{"formula": "Hf3Pb", "sg": "Cmcm", "xc": "r2SCAN", "unit cell volume (Z = 4) [Å³]": 352.8, "volume per atom [Å³]": 22.05}
{"formula": "CaDy14SnS24", "sg": "R3", "xc": "r2SCAN", "cell volume (hexagonal axes, Z = 3) [Å³]": 3004}
{"formula": "KGaS2", "sg": "C2", "xc": "HSE06", "unit cell volume [Å³]": 503.0, "number of formula units Z": 4}
{"formula": "Rb3Cu3As2", "sg": "I-43m", "xc": "r²SCAN+rVV10", "volume of the conventional unit cell (32 atoms) [Å³]": 864.3}
{"formula": "Mg3Hg2STe4", "sg": "Cm", "xc": "r2SCAN", "conventional cell volume [Å³]": 644.0, "number of atoms in the cell": 20}
{"formula": "cobalt(III) bromide", "sg": "C2/m", "xc": "r²SCAN+rVV10", "unit cell volume (Z = 4) [Å³]": 385.8, "volume per atom [Å³]": 24.11}
{"formula": "La2Ir2Al2Ga", "sg": "C2/m", "xc": "HISS+SOC", "cell volume [Å³]": 289.8, "number of formula units Z": 2}
{"formula": "In3Bi", "sg": "Fm-3m", "xc": "PBEsol", "unit cell volume (Z = 4) [Å³]": 440.3}
{"formula": "BaBeSiO4", "sg": "P63", "xc": "r2SCAN", "cell volume V (Z = 2) [Å³]": 181.7, "volume per atom [Å³]": 12.98}
{"formula": "potassium trisulfide", "sg": "Cmc21", "xc": "HSEsol", "unit cell volume (Z = 4) [Å³]": 527.2}
{"formula": "Sr3VN3", "sg": "Cmcm", "xc": "SevenNet-0+D3(BJ) (machine-learned potential)", "unit cell volume [Å³]": 512.0, "number of atoms in the cell": 28}
{"formula": "ordered Ga0.25Al0.75P0.5As0.5", "sg": "Cmm2", "xc": "PBEsol", "cell volume (16 atoms) [Å³]": 345.3}
{"formula": "Rb2NaRhBr6", "sg": "P-3m1", "xc": "PBEsol", "volume of the conventional unit cell [Å³]": 325.9, "number of formula units Z": 1}
{"formula": "α-potassium tetrabromozincate", "xc": "r2SCAN", "cell volume V [Å³]": 469.8, "number of atoms in the cell": 14}
{"formula": "CdSn3S4", "sg": "P4/mmm", "xc": "PBEsol", "unit cell volume (8 atoms) [Å³]": 181.8}
{"formula": "Ag3Sc(PO4)2", "sg": "C2/m", "xc": "r2SCAN", "conventional cell volume (Z = 2) [Å³]": 353.9}
{"formula": "NbFe2P2", "sg": "Pnma", "xc": "r2SCAN", "unit-cell volume (20 atoms) [Å³]": 244.0, "volume per atom [Å³]": 12.20}
{"formula": "MoFe5", "sg": "P-62m", "xc": "EAM (force field)", "cell volume (6 atoms) [Å³]": 73.97, "volume per atom [Å³]": 12.33}
{"formula": "LiFeAs2O7", "sg": "C2", "xc": "PET-OMat-S (machine-learned potential)", "unit cell volume (22 atoms) [Å³]": 267.5}
{"formula": "WAl5", "sg": "R-3c", "xc": "MS1", "unit cell volume (hexagonal axes, 36 atoms) [Å³]": 549.4}
{"formula": "NbIr2Sn2Sb", "sg": "P3m1", "xc": "r2SCAN", "volume of the unit cell (Z = 3) [Å³]": 375.1, "volume per atom [Å³]": 20.84}
{"formula": "HfTi2Au2NiAl3", "sg": "Amm2", "xc": "AM05", "unit cell volume [Å³]": 289.1, "number of formula units Z": 2}
{"formula": "LiNb6O12", "sg": "P1", "xc": "r2SCAN", "conventional cell volume (Z = 4) [Å³]": 861.1, "volume per atom [Å³]": 11.33}
{"formula": "Mn3Fe9B2P4", "sg": "P-62m", "xc": "PBE", "volume of the unit cell (Z = 1) [Å³]": 193.1, "volume per atom [Å³]": 10.73}